When monoclinic LiSr2MgRh [P21/m] is calculated with DFT-r2SCAN, the density is 3.36 g/cm³, the cohesive energy is 2.65 eV/atom and the states at Fermi level is 0.62 per eV per atom.